First-principles data

| Formula | Space group | Method | Remark | Result |
|---|---|---|---|---|
| half-Heusler lithium zinc arsenide | F-43m | SevenNet-l3i5 (machine-learned potential) | - | unit-cell volume (Z = 4) 213.7 Å³ |
| Ge1 In1 Te3 | R-3 | r2SCAN+rVV10 | - | cell volume V (hexagonal axes) 954.6 Å³; number of formula units Z 6 |
| Pt2Au2ZrO5 | Pm | r2SCAN meta-GGA | - | unit cell volume 1047 Å³; number of atoms in the cell 80 |
| LaAu5Zn | Pnma | r2SCAN meta-GGA | - | conventional cell volume (28 atoms) 550.5 Å³ |
| Be1 Cr1 F6 Pb1 | P1 | r2SCAN+U | - | unit-cell volume (9 atoms) 124.7 Å³ |
| zinc germanium nitride (ZnGeN2) | P3m1 | LAK | - | cell volume V 48.30 Å³; number of atoms in the cell 4 |
| Mg2 Mn1 Zr2 | I4/mmm | DFT (PBEsol) | - | cell volume V 199.2 Å³; number of atoms in the cell 10; volume per atom 19.92 Å³ |
| Mo1 Ta5 | Cmmm | HSE06 hybrid DFT | - | unit cell volume (12 atoms) 210.9 Å³; volume per atom 17.58 Å³ |
| B2 O6 Pb1 Sn1 | P-31c | r2SCAN meta-GGA | - | cell volume (Z = 2) 243.0 Å³ |
| Li1 O4 Rb2 Ta1 | C2221 | r2SCAN meta-GGA | - | cell volume (32 atoms) 583.7 Å³ |
| C1 Si1 Sn1 Zr1 | Pmm2 | DFT (PBE) | - | unit cell volume (Z = 1) 74.92 Å³ |
| Hf3 N1 Ni1 | Cmcm | DFT (PBEsol) | - | volume of the conventional unit cell 303.2 Å³; number of formula units Z 4 |
| Hf1 N6 Ti4 Zr1 | P3m1 | r2SCAN meta-GGA | - | unit-cell volume (12 atoms) 123.4 Å³ |
| zinc silicon nitride (ZnSiN2) | P3m1 | PET-MAD-S 1.6 (machine-learned potential) | - | cell volume V 41.74 Å³; number of atoms in the cell 4 |
| Li2 Na1 O12 Si4 V1 | P21 | r2SCAN meta-GGA | - | unit-cell volume (Z = 2) 444.8 Å³ |
| Cu3 Ni1 | C2/m | DFT (PBEsol) | - | unit-cell volume (8 atoms) 88.37 Å³ |
| monoclinic nickel diphosphide | - | DFT-LDA | - | cell volume V (Z = 4) 166.8 Å³ |
| B1 Pd3 | P6322 | DFT (PBEsol) | - | unit cell volume 103.8 Å³; number of formula units Z 2; volume per atom 12.97 Å³ |
| BaPbCoGe2 | I4mm | vdW-DF2 | - | unit cell volume (10 atoms) 258.4 Å³; volume per atom 25.84 Å³ |
| RhPtBe2 | Fm-3m | r2SCAN meta-GGA | - | cell volume V 173.6 Å³; number of atoms in the cell 16 |
| α-quartz silica | - | non-SCC DFTB (tight binding) | - | volume of the unit cell 110.7 Å³; number of atoms in the cell 9; volume per atom 12.30 Å³ |
| At1 O8 S2 Tl1 | C2/m | r2SCAN meta-GGA | - | conventional cell volume (24 atoms) 424.1 Å³; volume per atom 17.67 Å³ |
| MgPb2ZnTe4 | R3m | MACE-MPA-0 (machine-learned potential) | - | unit cell volume (hexagonal axes) 1880 Å³; number of atoms in the cell 48; volume per atom 39.16 Å³ |
| In2AlGaAsSb3 | Amm2 | DFT (PBEsol) | - | unit cell volume 482.6 Å³; number of atoms in the cell 16; volume per atom 30.16 Å³ |
| CaSnCd2O4 | Pmm2 | DFT (PBEsol) | - | volume of the conventional unit cell 140.6 Å³; number of formula units Z 1 |
| Ni2 Y1 Zr2 | I4/mmm | DFT (PBEsol) | - | unit cell volume (10 atoms) 194.4 Å³ |
| NbTi2O6 | P-31m | DFT (PBEsol) | doubtful | unit cell volume 94.94 Å³; number of atoms in the cell 9 |
| Ga5 Ge1 Pt3 | P3m1 | r2SCAN meta-GGA | - | volume of the unit cell (Z = 1) 157.9 Å³; volume per atom 17.54 Å³ |
| Zn3BeTe4 | I-42m | r2SCAN+rVV10 | - | conventional cell volume 425.0 Å³; number of formula units Z 2 |
| TmCuO3 | P63/mmc | r2SCAN meta-GGA | - | cell volume (Z = 2) 117.6 Å³; volume per atom 11.76 Å³ |
| LaOF | P4/nmm | r2SCAN+rVV10 | - | volume of the unit cell 376.6 Å³; number of atoms in the cell 24; volume per atom 15.69 Å³ |
| Ba5 K1 Nb8 O26 Tl1 | Cm | r2SCAN meta-GGA | - | cell volume V (Z = 2) 1289 Å³ |